Simulation summary

MoPt2-type CrNi₂ / r²SCAN / volume of the unit cell (6 atoms): 63.44 Å³
La2SbSe (space group P4/mmm) / r²SCAN / volume of the unit cell: 128.0 Å³ / number of formula units Z: 1 / volume per atom: 31.99 Å³
BaTiNb₂O₈ (space group P3̄m1) / r²SCAN / volume of the unit cell (12 atoms): 203.7 Å³
orthorhombic ZnGeN₂ (space group Pna2₁) / revPBE / volume of the unit cell (Z = 4): 191.1 Å³
La2NSeF (space group C2/m) / PET-MAD-S 1.6 (machine-learned potential) / volume of the unit cell: 443.7 Å³ / number of atoms in the cell: 20
Hf₃ZrBi₂P₂ (space group P3m1) / PET-OMat-S (machine-learned potential) / volume of the unit cell: 173.6 Å³ / number of formula units Z: 1
TiPtSn (space group P63/mmc) / r²SCAN / volume of the unit cell (Z = 2): 105.3 Å³
Ce₂Mn₂SiGe (space group P4mm) / GGA-PBEsol / volume of the unit cell: 109.5 Å³ / number of formula units Z: 1